Task: estimate the HSE result for LiLa3HfTiO9 in P1.
Answer: theoretical energy band gap 5.21 eV